Within r2SCAN+D3(BJ)-ATM, BaCdOS in P63mc is found to have a unit cell volume (Z = 2) of 188.9 Å³. K2S3 in Cmc21 was studied in DFT-PBE, where its unit cell volume equals 569.4 Å³ and its number of atoms in the cell equals 20. Within DFT-PBEsol, VCr3Rh20 in Fmm2 is found to have a conventional cell volume (96 atoms) of 1266 Å³ and a volume per atom of 13.19 Å³. Within PBE+D3(BJ), Sn3S2Se4 in Cm is found to have a unit cell volume of 442.2 Å³ and a number of formula units Z of 2. ordered Sc0.5Al0.5N in C2/m was studied in DFT (LDA), where its conventional cell volume (16 atoms) equals 153.2 Å³. Within DFT-r2SCAN, CaRhP2O7 in Imma is found to have a unit-cell volume of 536.4 Å³ and a number of formula units Z of 4. CsCdAuS2 in Cmme was studied in r2SCAN+rVV10, where its volume of the unit cell (20 atoms) equals 551.8 Å³ and its volume per atom equals 27.59 Å³. rock-salt CsH in Fm-3m was studied in vdW-DF-cx, where its cell volume equals 249.0 Å³ and its number of formula units Z equals 4.